Formula & Symmetry & System & Functional & Result \\
\hline
intermetallic Ta$_3$Ru$_2$ & #123 & P = 4.5 GPa & DFT (PBE) & average DOS within approximately ±0.2 eV of the Fermi level 0.937 states/eV per atom \\
ThCr2Si2-type LaPd$_2$As$_2$ & - & - & DFT (PBEsol) & average DOS within approximately ±0.2 eV of the Fermi level 0.322 states/eV per atom \\
β-lithium aluminide & #227 & P = 5 GPa & RPBE & average DOS within approximately ±0.2 eV of the Fermi level 0.163 states/eV per atom; average Fermi velocity 5.351 10⁵ m/s \\
calcium phosphide (CaP$_6$) & #221 & - & DFT (LDA) & average DOS within approximately ±0.2 eV of the Fermi level 0.510 states/eV per atom \\
nickeline (nickel monoarsenide) & - & P = 8 GPa & WC & average DOS within approximately ±0.2 eV of the Fermi level 0.511 states/eV per atom; average Fermi velocity 6.074 10⁵ m/s \\
B2 YZn & Pm-3m & +3% uniaxial strain along [001], other dimensions held & DFT (LDA) & average DOS within approximately ±0.2 eV of the Fermi level 1.167 states/eV per atom; average Fermi velocity 2.778 10⁵ m/s; strain energy 4.592 meV atom⁻¹; uniaxial stress σ (positive in tension) 2.844 GPa \\
ThCr2Si2-type ScCo$_2$Si$_2$ & - & - & DFT (LDA) & average DOS within approximately ±0.2 eV of the Fermi level 0.501 states/eV per atom \\
B2 rhodium aluminide & #221 & uniaxial strain ε = -1% along [111] & DFT (LDA) & average DOS within approximately ±0.2 eV of the Fermi level 0.249 states/eV per atom; average Fermi velocity 5.410 10⁵ m/s; directionally averaged bare plasma frequency 5.001 eV; bare in-plane plasma frequency ω$_p$,ab 5.011 eV; free-carrier plasma energy in the c direction 4.981 eV; direction-averaged resistivity scaling figure of merit (ρ$_{0λ}$) 16.67 10⁻¹⁶ Ω m² \\